DFT results

compound  method  volume of the unit cell (Z = 2) [Å³]  volume per atom [Å³]
α-tetrathiafulvalene (C6H4S4)  r2SCAN+D3(BJ)  379.3  13.55